crystal, symmetry, functional, remark, magnetic moment per formula unit [μB]
VTi2C3, No. 71, r²SCAN, -, 0.00
GdFrTe2, No. 166, r2SCAN+rVV10, -, 0.00
Na2MgSiS4, C2, r2SCAN+rVV10, -, 0.00
orthorhombic CoMnGe, -, r²SCAN, -, 3.96
CsNaCrCl6, P312, MVS, another spin order may be lower, 2.00
Ti2AlN, P4/nmm, r²SCAN, -, 0.00
FeNiGdBaO5, No. 99, r2SCAN+U, -, 0.00
La6C2O2N, C2/m, r²SCAN, -, 1.1
CuTe2, No. 164, r2SCAN+D4, -, 0.00
LiAlC2N4, No. 60, HSEsol, -, 0.00
BeNaSb, No. 198, r²SCAN, -, 0.00
Rh2V, No. 62, r²SCAN, -, 0.00